Simulation summary

r2SCAN+rVV10 predicts that a neutral Sn vacancy in PbSnS3 (Pnma) (Sn-rich) has a change in net magnetisation of 0.0 μB.
r²SCAN gives a neutral Mg vacancy in MgCdS2 (R3m) (Mg-rich) a change in net magnetisation of 0.0 μB.